First-principles data

compound & space group & case & functional & result \\
\hline
Cu2CdGeSe2S2 & C2 & Ge 3d core level, reference: germanium, in space group 227 & r2SCAN & VBM-referenced binding energy (BE) 30.44 eV; core-level ΔEb 1.08 eV; initial-state contribution to the binding energy shift 1.02 eV; screening correction to the initial-state core-level shift 0.06 eV \\
niobium oxide (Nb4O5) & P42/nmc, #137 & Nb 3d core electrons, reference: niobium, in space group 229 & r2SCAN & VBM-referenced binding energy (BE) 204.13 eV; core-level ΔEb 1.83 eV; initial-state contribution to the binding energy shift 1.63 eV; screening correction to the initial-state core-level shift 0.19 eV \\
yttrium scandium oxide (YScO3) & Ibca, #73 & Y 3d core electrons, reference: yttrium, in space group 194 & r2SCAN & VBM-referenced binding energy (BE) 154.35 eV; core-level ΔEb -1.45 eV; initial-state contribution to the binding energy shift -3.87 eV; screening correction to the initial-state core-level shift 2.42 eV \\
TeO3 & R-3c, #167 & O 1s core electrons & HSE06 & VBM-referenced binding energy (BE) 526.87 eV \\
diamond-cubic Ge & Fd-3m & Ge 3d5/2 core level & HSE06 & VBM-referenced binding energy (BE) 28.96 eV \\
ZnInGaO4 & R3m & Zn 2p3/2 core level & HSE06 & VBM-referenced binding energy (BE) 1016.00 eV \\
ZnBeGe2As4 & I-4, #82 & As 3d core electrons, reference: arsenic, in space group 166 & r2SCAN & VBM-referenced binding energy (BE) 40.71 eV; core-level ΔEb -0.99 eV; initial-state contribution to the binding energy shift -1.28 eV; screening correction to the initial-state core-level shift 0.29 eV \\
3R-InCuO2 & - & In 3d core electrons, reference: indium, in space group 139 & r2SCAN & VBM-referenced binding energy (BE) 444.20 eV; core-level ΔEb 0.30 eV; initial-state contribution to the binding energy shift -1.25 eV; screening correction to the initial-state core-level shift 1.55 eV \\
zirconium molybdenum oxide (ZrMo2O8) & Pmn21, #31 & O 1s core electrons, reference: IrO2, in space group 136 & r2SCAN & VBM-referenced binding energy (BE) 528.01 eV; core-level ΔEb -1.99 eV; initial-state contribution to the binding energy shift -3.48 eV; screening correction to the initial-state core-level shift 1.49 eV \\
Mg2SnGeP4 & I-4 & Sn 3d5/2 core level & HSE06 & VBM-referenced binding energy (BE) 482.34 eV \\
rock-salt PbTe & - & Te 3d core electrons, reference: NiTe2, in space group 164 & r2SCAN & VBM-referenced binding energy (BE) 571.83 eV; core-level ΔEb -0.79 eV; initial-state contribution to the binding energy shift -1.29 eV; screening correction to the initial-state core-level shift 0.50 eV \\
Ga2Te3 & Cc & Te 3d5/2 core level & HSE06 & VBM-referenced binding energy (BE) 569.49 eV \\
Ga2TeS4 & I4/m, #87 & S 2p3/2 core electrons & HSE06 & VBM-referenced binding energy (BE) 160.68 eV \\
Al5C3N & P63mc & Al 2p core level, reference: aluminium, in space group 225 & r2SCAN & VBM-referenced binding energy (BE) 72.88 eV; core-level ΔEb 0.18 eV; initial-state contribution to the binding energy shift -1.11 eV; screening correction to the initial-state core-level shift 1.29 eV \\
breathing pyrochlore Cr4InCuS8 & - & S 2p core electrons, reference: 2H-TaS2, in space group 194 & r2SCAN & VBM-referenced binding energy (BE) 161.17 eV; core-level ΔEb 0.36 eV; initial-state contribution to the binding energy shift 0.03 eV; screening correction to the initial-state core-level shift 0.33 eV \\
ReO3-type WO3 & - & W 4f core electrons, reference: tungsten, in space group 229 & r2SCAN & VBM-referenced binding energy (BE) 33.27 eV; core-level ΔEb 1.87 eV; initial-state contribution to the binding energy shift 0.79 eV; screening correction to the initial-state core-level shift 1.09 eV \\
lanthanum yttrium oxide (La3YO6) & Ia-3, #206 & Y 3d5/2 core electrons & HSE06 & VBM-referenced binding energy (BE) 153.41 eV \\
mullite-type Al4Bi2O9 & - & Bi 4f7/2 core electrons & HSE06 & VBM-referenced binding energy (BE) 155.45 eV \\